Crystal; Symmetry; System; Functional; Phonon frequency at which cumulative κ_lat reaches 50% of the total [cm-1]; Phonon frequency at which cumulative κ_lat reaches 90% of the total [cm-1]
MgSb2Se4; C2/m; at 300 K; r²SCAN+rVV10; 30; 97
hafnium iron ruthenium germanide (HfFeRuGe); F-43m; evaluated at temperature T = 300 K; r2SCAN; 90; 199
magnesium manganese scandium sulfide (MgMnSc4S8); R3m; evaluated at temperature T = 600 K; r2SCAN; 46; 129
CeMn(AsO4)2; I-4m2; evaluated at temperature T = 300 K; r²SCAN+U; 69; 261